First-principles data

compound  symmetry  system  theory  remark  result
SrLiSb  P-6m2  -  PET-OMat-S (machine-learned potential)  -  lowest zone-center optical phonon frequency (negative if imaginary) 78.49 cm-1
Zr2Co2Ag  Immm  -  EAM (force field)  doubtful: it relaxed to a cell whose proportions differ from the given one's by over 8%  lowest zone-center optical phonon frequency (negative if imaginary) 13.87 cm-1
MgCdZn2O4  Amm2  -  PET-OMAD-S (machine-learned potential)  -  lowest zone-center optical phonon frequency (negative if imaginary) 48.41 cm-1; orientation-averaged phonon thermal conductivity at 300 K 7.333 W/m·K; orientation-averaged phonon thermal conductivity at 300 K for isotopically pure material 7.582 W/m·K
Cs2HfCl4Br2  C2/m  +1% biaxial strain in the (100) plane  PBEsol  -  lowest zone-center optical phonon frequency (negative if imaginary) 31.92 cm-1; mean electronic dielectric constant ε∞ 3.208; zero-frequency electronic refractive index (directional average) 1.791
LiFeF6  R-3  shear strain of +5.4% between the [0001] and [11-20] directions  HSE06  -  lowest zone-center optical phonon frequency (negative if imaginary) 67.12 cm-1
In2GaNSb2  P3m1  -  r2SCAN  -  lowest zone-center optical phonon frequency (negative if imaginary) 24.30 cm-1
In5Ga2P5As2  R3m  -  PBEsol  -  lowest zone-center optical phonon frequency (negative if imaginary) 29.44 cm-1
Ag4RhCu  I422  -  r2SCAN  -  lowest zone-center optical phonon frequency (negative if imaginary) 41.93 cm-1